We ran PET-OMat-S (machine-learned potential) on RuSbAs in Pmn21 and found that its lowest ω_opt(Γ) (< 0 if imaginary) is 94.70 cm-1.

When LaIrGa3 in I4mm, #107 is calculated with MACE-MPA-0 (machine-learned potential), the lowest ω_opt(Γ) (< 0 if imaginary) is 67.04 cm-1.

We ran r2SCAN+D3(BJ)-ATM on KNbO3 (potassium niobate) in Amm2, #38 (+1.6% biaxial strain in the (010) plane, other dimensions held) and found that its lowest ω_opt(Γ) (< 0 if imaginary) is -173.7 cm-1, its mean clamped-ion dielectric constant is 4.845 and its static refractive index n(0) averaged over directions is 2.201. Experimentally, unstrained KNbO3 (Amm2) has an electronic permittivity of 4.5 (single crystal, at 1060 nm, square of refractive index at 1.06 um) and a refractive index of 2.3.

When LiTiCu4 in F-43m, #216 (on the lattice of LiZrCu4) is calculated with GGA-PBEsol, the lowest ω_opt(Γ) (< 0 if imaginary) is 88.53 cm-1.

When ordered Hf0.5Zr0.5Co2 in F-43m, #216 is calculated with MACE-MPA-0 (machine-learned potential), the lowest ω_opt(Γ) (< 0 if imaginary) is 100.8 cm-1.

We ran r²SCAN on Cs2CdGeCl6 in Fm-3m and found that its lowest ω_opt(Γ) (< 0 if imaginary) is 44.20 cm-1.

When Pb3HgSe4 in P4/mmm, #123 is calculated with r²SCAN, the lowest ω_opt(Γ) (< 0 if imaginary) is -37.76 cm-1.

We ran GGA-PBEsol on ordered Mg0.4Zn0.6Te in I-4m2, #119 (+1.5% uniaxial strain along [110]) and found that its lowest ω_opt(Γ) (< 0 if imaginary) is 31.55 cm-1, its mean clamped-ion dielectric constant is 7.526 and its static refractive index n(0) averaged over directions is 2.743.

We ran r2SCAN+D3(BJ) on Sc4Se3SCl4 in Fmm2 (+1% biaxial strain in the (001) plane) and found that its lowest ω_opt(Γ) (< 0 if imaginary) is 84.13 cm-1.

When PtGaGe in F-43m, #216 is calculated with vdW-DF3-opt2, the lowest ω_opt(Γ) (< 0 if imaginary) is 156.4 cm-1.

When SiO2 (silica) in C2221, #20 (+3.6% shear strain between [100] and [010]) is calculated with GGA-PBEsol, the lowest ω_opt(Γ) (< 0 if imaginary) is 42.41 cm-1, the mean clamped-ion dielectric constant is 2.230 and the static refractive index n(0) averaged over directions is 1.493. Measurements on unstrained SiO2 (amorphous) find a refractive index of 1.458 (visible). Measurements on unstrained SiO2 (α-quartz, P3121) find an electronic permittivity of 2.4.

We ran PET-MAD-S 1.6 (machine-learned potential) on SrGeF6 in Fm-3m and found that its lowest ω_opt(Γ) (< 0 if imaginary) is -34.07 cm-1.

We ran r²SCAN on Ba2N2F in C2/c, #15 (-1% biaxial strain in the (001) plane) and found that its lowest ω_opt(Γ) (< 0 if imaginary) is 68.43 cm-1.

We ran PET-OMAD-S (machine-learned potential) on wurtzite cadmium sulfide (-2.25% uniaxial strain along [1-100]) and found that its lowest ω_opt(Γ) (< 0 if imaginary) is 40.80 cm-1.

We ran MACE-MPA-0 (machine-learned potential) on LuCo4Au in F-43m, #216 and found that its lowest ω_opt(Γ) (< 0 if imaginary) is 81.98 cm-1.

We ran GGA-PBEsol on D019 WCo3 in P63/mmc (-2% biaxial strain in the (0001) plane) and found that its lowest ω_opt(Γ) (< 0 if imaginary) is 114.1 cm-1.

We ran MACE-MPA-0 (machine-learned potential) on Y2CuAl3 in P3m1 and found that its lowest ω_opt(Γ) (< 0 if imaginary) is 65.78 cm-1.

We ran GGA-PBEsol on Sr2CaPd3Si6 in C2/m, #12 (on the lattice of Sr2CaNi3Si6) and found that its lowest ω_opt(Γ) (< 0 if imaginary) is 32.51 cm-1.

When BeHg3S4 in I-42m, #121 is calculated with r2SCAN+D3(BJ)-ATM, the lowest ω_opt(Γ) (< 0 if imaginary) is 26.55 cm-1.

When YNaSSe in Cmmm, #65 is calculated with MACE-MPA-0 (machine-learned potential), the lowest ω_opt(Γ) (< 0 if imaginary) is 58.67 cm-1.

We ran GGA-PBEsol on HgSc4As4Se in R3m and found that its lowest ω_opt(Γ) (< 0 if imaginary) is 11.68 cm-1, its mean clamped-ion dielectric constant is 9.252 and its static refractive index n(0) averaged over directions is 3.042.

We ran GGA-PBEsol on RbCsMgCl4 in I4mm, #107 and found that its lowest ω_opt(Γ) (< 0 if imaginary) is 48.83 cm-1, its mean clamped-ion dielectric constant is 2.726, its static refractive index n(0) averaged over directions is 1.651 and its refractive index difference ne − no is -0.016.

We ran GGA-PBEsol on 2H-CuAlO2 in P63/mmc (at 8 GPa) and found that its lowest ω_opt(Γ) (< 0 if imaginary) is 68.10 cm-1, its average κL at room temperature is 80.34 W m-1 K-1, its basal-plane (⊥ c) lattice thermal conductivity at room temperature is 75.36 W m-1 K-1, its lattice thermal conductivity κL along c at room temperature is 90.29 W m-1 K-1 and its mean κ_lat of the monoisotopic crystal at room temperature is 81.64 W m-1 K-1. Measurements on CuAlO2 (delafossite, R-3m) at ambient pressure find a thermal conductivity of 3.5 W/(m K) (298 K, bulk material) and a thermal conductivity of 3.5 W/(m K) (298 K).

When Ca2AlNbO6 in I4/m (on the lattice of Sr2AlNbO6) is calculated with optPBE-vdW, the lowest ω_opt(Γ) (< 0 if imaginary) is -109.8 cm-1.